Simulation summary

Calculations on Hf4CN in Cmmm, No. 65 with PBEsol yield an E_f of -1.04 eV/atom.
Calculations on PbCdC4N4S4 in C2, No. 5 with BEEF-vdW (remark: doubtful: it relaxed to a cell whose proportions differ from the given one's by over 8%) yield an E_f of 0.00 eV/atom.
With r2SCAN+rVV10, we obtain for AuGe3Te4 in Amm2, No. 38 an E_f of -0.01 eV/atom.
Calculations on CuAu-I AlGaAs2 with HSE06 yield an E_f of -0.53 eV/atom.
With SOGGA, we obtain for TaSnAsO6 in P312, No. 149 an E_f of -1.87 eV/atom.
Calculations on AuSr2O4 in I4/mmm, No. 139 with PBEsol yield an E_f of -1.72 eV/atom.
With PBEsol, we obtain for K2ZnF4 in I4/mmm an E_f of -2.62 eV/atom.
Calculations on Ta17SbN30 in Amm2, No. 38 with r2SCAN yield an E_f of -1.16 eV/atom.